Sn2S (P6_3/mmc, No. 194)
functional: DFT (r2SCAN)
formation energy: -0.04 eV per atom

IrAl6 (Cmcm)
functional: DFT (r2SCAN)
formation energy: -0.37 eV per atom

Hg2PbSiP4 (I-4, No. 82)
functional: hybrid DFT (HSE06)
formation energy: 0.02 eV per atom

C7H9NO3 (P2_12_12_1, No. 19)
functional: r2SCAN+rVV10
formation energy: -0.18 eV per atom

Hf3C (P6_322, No. 182)
functional: SCAN
formation energy: -0.48 eV per atom

K2LiInF6 (Fm-3m, No. 225)
functional: DFT (r2SCAN)
formation energy: -3.03 eV per atom

Zr4CoIr (I422, No. 97)
functional: PET-OMat-S (machine-learned potential)
formation energy: -0.48 eV per atom

SbPS (P1, No. 1)
functional: r2SCAN+rVV10
formation energy: -0.06 eV per atom

Sr2CuO2Cl (R-3m, No. 166)
functional: DFT (r2SCAN)
formation energy: -2.38 eV per atom

Cu2MnTe4 (Imma, No. 74)
functional: DFT (r2SCAN)
formation energy: -0.17 eV per atom

CdPbAs2 (P-4m2, No. 115)
functional: DFT-PBEsol
formation energy: 0.08 eV per atom

Si5O4Se6 (I-4, No. 82)
functional: DFT (r2SCAN)
formation energy: -1.47 eV per atom

Ca2TaPt4Si3 (P-4m2, No. 115)
functional: SevenNet-0 (machine-learned potential)
formation energy: -0.91 eV per atom

Tl2PbMnBr6 (R-3, No. 148)
functional: r2SCAN+U+rVV10
formation energy: -1.04 eV per atom

LaNi3Cu (Imma, No. 74)
functional: DFT (r2SCAN)
formation energy: -0.17 eV per atom

ScAg8Al4 (I4/mmm, No. 139)
functional: DFT (r2SCAN)
formation energy: -0.15 eV per atom

Mn3Fe8Si5 (Pm-3m)
functional: DFT (r2SCAN)
formation energy: -0.20 eV per atom

Pd4InSe8 (F-43m, No. 216)
functional: DFT (r2SCAN)
formation energy: -0.33 eV per atom

InGaAlSb3 (C2221)
functional: DFT-PBEsol
formation energy: -0.10 eV per atom

In6N3PAs2 (P3m1, No. 156), P3m1-ordered, unlike-pair fraction 8%
functional: DFT (r2SCAN)
formation energy: -0.03 eV per atom

NaOsO3 (Pnma)
functional: DFT (r2SCAN)
formation energy: -1.44 eV per atom

Cd3ZnSe4 (Cm, No. 8)
functional: r2SCAN+D3(BJ)
formation energy: -0.74 eV per atom

TlH2PO3Se (Cm, No. 8)
functional: DFT (r2SCAN)
formation energy: -1.32 eV per atom

Y2PdGe6 (C2/m, No. 12)
functional: DFT (r2SCAN)
formation energy: -0.62 eV per atom